DFT results

Within HSE06, MgSiF6 (space group I4/m) is found to have a net spin moment of 0.00 μB/atom.
Np2N2Se (space group P-3m1, no. 164) was studied in r²SCAN, where its site magnetic moment (max.) equals 2.53 Bohr magnetons, its Js equals 0.00 T and its energy advantage of parallel spin alignment over the best alternative arrangement equals -49 meV per magnetic atom.
NiAs-type ScTe (+1.2% uniaxial strain along [0001]) was studied in PBE, where its DOS within ~0.2 eV of EF equals 0.822 states/eV per atom, its Fermi-surface average of vF equals 3.258 10⁵ m/s, its energy relative to the unstrained structure equals 0.570 meV/atom and its applied uniaxial stress (σ > 0 for tension) equals 0.554 GPa.
Cu6SnWSe8 (space group F-43m) was studied in r²SCAN, of the electrons alone, at long wavelengths, where its RI equals 3.041 and its Δn equals 0.000.
Cs2RbKBr4 (space group R-3m, no. 166) was studied in r²SCAN, where its ΔHf equals -2.00 eV per atom.
Within PBEsol, Reuss's bound at 300 K, NbSiP (space group P4/nmm) is found to have a PBEsol Reuss bulk modulus KR at 300 K of 176 GPa.
Within PBE, Rb2MgBeF6 (space group Fm-3m, no. 225) is found to have a crystallographic density Dx of 4.18 g/cm^3, a ΔE vs. competing phases of 223 meV/atom and an E_coh per atom of 4.35 eV per atom.
Sc3In (space group Pm-3m, no. 221) was studied in PBE, where its crystallographic density Dx equals 4.45 g/cm^3, its ΔE vs. competing phases equals 10 meV/atom, its E_coh per atom equals 3.96 eV per atom and its Fermi-level density of states equals 1.17 per eV per atom. In experiments on Sc3In (hexagonal, P63/mmc), the density is 4.38 g/cm³.